{"compound": "monoclinic CsAgZrS3 (11-1) surface", "space_group": "P21/m, no. 11", "method": "r²SCAN+rVV10", "surface formation energy [J m-2]": 0.52}
{"compound": "cubic Tm3Au3Sb4", "space_group": "I-43d, no. 220", "method": "r2SCAN meta-GGA", "one-dimensional rms displacement of Tm atoms at 0 K [Å]": 0.037, "one-dimensional rms displacement of Au atoms at 0 K [Å]": 0.035, "one-dimensional rms displacement of Sb atoms at 0 K [Å]": 0.036}